First-principles data

| formula | symmetry | theory | result |
|---|---|---|---|
| monoclinic Nb₃Cu₂Al₄ | C2/m, no. 12 | PET-OMAD-S (machine-learned potential) | unit cell volume 273.3 Å³; number of formula units Z 2 |
| monoclinic C₁₈H₁₀Cl₂O₂Se₂ | P2₁/c, no. 14 | rVV10 | unit cell volume (Z = 2) 769.7 Å³; volume per atom 11.32 Å³ |
| MgBe2MoO6 | R-3 | r²SCAN+rVV10 | unit cell volume (hexagonal axes, Z = 3) 280.8 Å³; volume per atom 9.360 Å³ |
| hexagonal NbTe | P6̄m2, no. 187 | r²SCAN+rVV10 | unit cell volume (2 atoms) 42.90 Å³ |
| tetragonal KNaBe₂H₆ | I4/mmm, no. 139 | DFT (r2SCAN) | unit cell volume 479.6 Å³; number of formula units Z 4 |
| monoclinic Pb₂Mn₃(HPO₄)₂(PO₄)₂ | P2₁/c, no. 14 | DFT (r2SCAN) | unit cell volume (Z = 2) 666.4 Å³; volume per atom 12.34 Å³ |
| Pb2HfTiO6 | P4/mmm | DFT (PBE) | unit cell volume 135.5 Å³; number of atoms in the cell 10 |
| rhombohedral Ag₅In | R32, no. 155 | r²SCAN+D3(BJ) | unit cell volume (hexagonal axes) 315.4 Å³; number of atoms in the cell 18 |
| YThN2 | P4/mmm | DFT (PBEsol) | unit cell volume 62.91 Å³; number of formula units Z 1 |
| tetragonal TaGeSb | P4/nmm, no. 129 | DFT (r2SCAN) | unit cell volume 114.4 Å³; number of atoms in the cell 6 |
| orthorhombic K₆Li₃Al₃Sb₂As₄ | C222, no. 21 | r²SCAN+rVV10 | unit cell volume 916.9 Å³; number of atoms in the cell 36 |
| rhombohedral CaNi₂Pd | R3̄m, no. 166 | DFT (r2SCAN) | unit cell volume (hexagonal axes) 560.5 Å³; number of formula units Z 9 |
| PtCu2Al | F-43m | MACE-MPA-0 (machine-learned potential) | unit cell volume (16 atoms) 213.9 Å³ |
| rhombohedral Cs₃K₂AuAs₂ | R3̄m, no. 166 | PET-OMat-S (machine-learned potential) | unit cell volume (hexagonal axes) 913.9 Å³; number of atoms in the cell 24; volume per atom 38.08 Å³ |
| tetragonal Ag₂AuIn₄Sn₂ | I4/mmm, no. 139 | DFT (r2SCAN) | unit cell volume 439.7 Å³; number of atoms in the cell 18 |
| monoclinic BaSn₃S₄ | Pm, no. 6 | DFT (r2SCAN) | unit cell volume (Z = 1) 216.5 Å³ |
| rhombohedral ordered In₀.₅Al₀.₅GaO₃ | R3, no. 146 | MACE-MPA-0 (machine-learned potential) | unit cell volume (hexagonal axes, 30 atoms) 310.4 Å³ |
| zinc-blende Sn₀.₅Ge₀.₅ | - | DFT (r2SCAN) | unit cell volume 230.0 Å³; number of atoms in the cell 8 |
| cubic CaGeO₃ perovskite | - | r²SCAN+D3(BJ) | unit cell volume (Z = 1) 51.54 Å³ |
| tetragonal Nb₃Ga₂ | P4/mbm, no. 127 | DFT (r2SCAN) | unit cell volume (10 atoms) 167.0 Å³ |
| wolframite-type MgWO4 | P2/c | DFT-LDA | unit cell volume 127.6 Å³; number of atoms in the cell 12 |
| tetragonal CsRb₃I₂Br₂ | I4/mmm, no. 139 | PET-OMat-S+D3(BJ) (machine-learned potential) | unit cell volume 762.5 Å³; number of formula units Z 2; volume per atom 47.65 Å³ |
| rock-salt HoSe | Fm3̄m, no. 225 | DFT (PBE) | unit cell volume (Z = 4) 187.8 Å³ |
| cubic PuPd₂ | Fd3̄m, no. 227 | SevenNet-0 (machine-learned potential) | unit cell volume (Z = 8) 502.3 Å³; volume per atom 20.93 Å³ |
| α-Sn | - | GFN1-xTB (tight binding) | unit cell volume 275.5 Å³; number of atoms in the cell 8 |
| orthorhombic TlF₃ | Pnma, no. 62 | hybrid DFT (HSE06) | unit cell volume 206.0 Å³; number of atoms in the cell 16; volume per atom 12.87 Å³ |
| trigonal SrAu₂S₂ | P3̄m1, no. 164 | DFT (r2SCAN) | unit cell volume 114.7 Å³; number of formula units Z 1 |
| monoclinic ordered Mg₀.₂₅Zn₀.₇₅Se | Cc, no. 9 | DFT (PBEsol) | unit cell volume 746.5 Å³; number of atoms in the cell 32; volume per atom 23.33 Å³ |
| monoclinic Sr₈PtAu | C2/m, no. 12 | DFT (PBEsol) | unit cell volume (Z = 2) 895.1 Å³; volume per atom 44.75 Å³ |
| Sc4O4(OH)3F | Pm | DFT (r2SCAN) | unit cell volume (15 atoms) 159.5 Å³ |
| Sr3ZnS4 | P4/mmm | mBEEF | unit cell volume (Z = 1) 205.5 Å³; volume per atom 25.69 Å³ |
| tetragonal NaAlH₄ | I4̄m2, no. 119 | DFT (PBE) | unit cell volume 146.3 Å³; number of formula units Z 2; volume per atom 12.19 Å³ |